Calculated properties

crystal & symmetry & theory & result \\
\hline
HfAlCN & R3m & r²SCAN & conventional cell volume (hexagonal axes, Z = 3) 128.9 Å³ \\
CoCuAl & F-43m & LDA & conventional cell volume (Z = 4) 158.4 Å³ \\
MnNiSe2 & P4/mmm & r²SCAN+rVV10 & conventional cell volume 71.44 Å³; number of formula units Z 1 \\
ZnGd2BaO5 & Pnma & HSEsol & conventional cell volume 500.0 Å³; number of formula units Z 4 \\
MgCdHf2Ti2O10 & Cm & MACE-MPA-0 (machine-learned potential) & conventional cell volume 423.7 Å³; number of formula units Z 2 \\
Ti3TeS5 & P3m1 & r²SCAN+rVV10 & conventional cell volume 185.0 Å³; number of atoms in the cell 9 \\
GaIn3P4 & R3m & PET-OMAD-S (machine-learned potential) & conventional cell volume (hexagonal axes) 578.0 Å³; number of formula units Z 3; volume per atom 24.08 Å³ \\
Al4As3Sb & R3m & PET-MAD-S 1.6 (machine-learned potential) & conventional cell volume (hexagonal axes) 587.7 Å³; number of formula units Z 3 \\